r2SCAN predicts that double perovskite Pb$_{2}$MgTeO$_{6}$ (Fm$\bar{3}$m) has a Tr(ε$_{∞}$)/3 of 5.11.